N1 Ti1 W1 in R3m, in the unit cell of WMoN; DFT (PBEsol); resistivity–mean free path product in the basal plane: 9.938 10⁻¹⁶ Ω m²; c-axis resistivity–mean free path product: 7.496 10⁻¹⁶ Ω m²
α-LaC2, biaxially strained by -1% in the (001) plane; DFT (r2SCAN); resistivity–mean free path product in the basal plane: 14.14 10⁻¹⁶ Ω m²; c-axis resistivity–mean free path product: 9.645 10⁻¹⁶ Ω m²
TiW2 in I4/mmm; DFT (PBE); resistivity–mean free path product in the basal plane: 5.610 10⁻¹⁶ Ω m²; c-axis resistivity–mean free path product: 12.67 10⁻¹⁶ Ω m²
fluorite-type CoSi2, -3% [001] uniaxial strain; DFT (PBEsol); resistivity–mean free path product in the basal plane: 8.848 10⁻¹⁶ Ω m²; c-axis resistivity–mean free path product: 9.772 10⁻¹⁶ Ω m²; energy relative to the unstrained structure: 5.731 meV atom⁻¹; σ_uniaxial (tensile > 0): -4.980 GPa